Sc2Au2SnSi in Pm | r²SCAN | E_hull: 50 meV atom⁻¹ | cohesive energy (E_coh): 4.58 eV atom⁻¹ | ρ_calc: 8.32 g/cm³ | spin-orbit-corrected formation energy per atom: -0.813 eV atom⁻¹
Ta2VRh5 in Pbam | r²SCAN | magnetic moment: 0.00 μ_B/atom
B27 hafnium monoboride | r²SCAN | Bader volume averaged over Hf sites: 13.8 Å³ | Bader volume averaged over B sites: 12.0 Å³
CaH2P4O12 in P21/c | r²SCAN | single-crystal elastic constant C11: 37.5 GPa | single-crystal elastic constant C12: 22.2 GPa | single-crystal elastic constant C13: 23.7 GPa | single-crystal elastic constant C22: 74.6 GPa | single-crystal elastic constant C23: 29.3 GPa | single-crystal elastic constant C33: 103 GPa
BaCu2F8 in C2 | r2SCAN with spin–orbit coupling (remark: The undoped crystal's own electrons and holes change the coefficient by 10 μV/K or more up to 10¹⁹ per cm³ at 900 K, and the second set's often at heavier doping and lower temperature too. Those values hang on the gap, and on giving electrons and holes the same relaxation time. r2SCAN usually makes a gap too narrow. HSE06 gives these bands a gap of 3.42 eV; The holes are so heavy that they may hop rather than move in bands, which the calculation assumes) | S (undoped, highest-σ direction, 600 K): 407 uV/K | S (undoped, highest-σ direction, 900 K): 356 uV/K | intrinsic S at T = 600 K along the principal axis with the second-largest σ: 374 uV/K | intrinsic S at T = 900 K along the principal axis with the second-largest σ: 340 uV/K | zero-doping Seebeck coefficient at 600 K in the third most conductive principal direction: -569 uV/K | zero-doping Seebeck coefficient at 900 K in the third most conductive principal direction: -456 uV/K
GeTiO4 in Cc, +2% equibiaxial strain in (100), other strain components zero | r²SCAN | lowest optical-branch frequency at the BZ center (negative for an imaginary mode): 18.24 cm⁻¹
V2Si2O7 in P-1, T = 300 K | r2SCAN+U | median free path ℓ of the phonons that carry heat: 28 nm | median phonon group velocity (heat-carrying modes): 4.1 km s⁻¹ | median phonon lifetime (heat-carrying modes): 5.8 ps
La2ScAu3Al4 in P-4m2 | r²SCAN | mean net atomic charge of La from Bader analysis: 1.51 e | mean net atomic charge of Sc from Bader analysis: 1.39 e | mean net atomic charge of Au from Bader analysis: -2.67 e | mean net atomic charge of Al from Bader analysis: 0.90 e
HfNb2Mo2 in Cmcm | r²SCAN | ρλ figure of merit along the worst transport axis: 11.0 ×10⁻¹⁶ Ω m²
FePd8 in I4/mmm, (301) surface | r²SCAN | workfunction: 5.03 eV
Ag2SF in Imma | r²SCAN | ρλ figure of merit along the worst transport axis: 56.5 ×10⁻¹⁶ Ω m²
Ba3Zn10In in Immm | r²SCAN | DOS at E_F: 0.40 per eV per atom